First-principles data

r2SCAN+rVV10 gives monoclinic Hg₂ZnTe₃ (Cc) (at 300 K) a lattice contribution to the thermal conductivity along a within one grain of size 100 nm of 0.43 W/m-K, a phonon thermal conductivity in the b direction inside one 100 nm grain of 0.37 W/m-K and a lattice thermal conductivity along the c axis within a single 100 nm grain of 0.48 W/m-K. DFT-r2SCAN gives rhombohedral KYO₂ (R3̄m) (at 300 K) a lattice contribution to the thermal conductivity along a within one grain of size 100 nm of 8.2 W/m-K, a phonon thermal conductivity in the b direction inside one 100 nm grain of 8.2 W/m-K and a lattice thermal conductivity along the c axis within a single 100 nm grain of 3.1 W/m-K. DFT-r2SCAN gives rhombohedral Y₃ScS₆ (R3̄) (at 300 K) a lattice contribution to the thermal conductivity along a within one grain of size 100 nm of 2.9 W/m-K, a phonon thermal conductivity in the b direction inside one 100 nm grain of 2.9 W/m-K and a lattice thermal conductivity along the c axis within a single 100 nm grain of 2.5 W/m-K. DFT-r2SCAN predicts that trigonal BaTaSbO₆ (P3̄1c) (at 300 K) has a lattice contribution to the thermal conductivity along a within one grain of size 100 nm of 4.2 W/m-K, a phonon thermal conductivity in the b direction inside one 100 nm grain of 4.2 W/m-K and a lattice thermal conductivity along the c axis within a single 100 nm grain of 1.7 W/m-K.